* Ga2Ti4O9 [C2/c]: r²SCAN unit cell volume 751.2 Å³, number of formula units Z 4
* TaVSi₃C₅ [Cm]: SevenNet-l3i5 (machine-learned potential) unit cell volume (Z = 2) 227.4 Å³, volume per atom 11.37 Å³
* BaScAs [P4/nmm]: PET-MAD-S 1.6 (machine-learned potential) unit cell volume (6 atoms) 197.4 Å³
* SnGeSi₆ [Pmm2]: GFN1-xTB (tight binding) unit cell volume 186.5 Å³, number of formula units Z 1
* MgZnS₂ [R3m]: OFR2 unit cell volume (hexagonal axes) 249.0 Å³, number of formula units Z 3, volume per atom 20.75 Å³
* GaSc₃N₄ [Pm]: GGA-PBE unit cell volume 104.2 Å³, number of formula units Z 1, volume per atom 13.03 Å³
* W2Al3 [I4/mmm]: LAK unit cell volume (10 atoms) 155.4 Å³
* Ba₂CaLaSb₂ [P4̄m2]: PET-MAD-S 1.6 (machine-learned potential) unit cell volume 225.8 Å³, number of atoms in the cell 6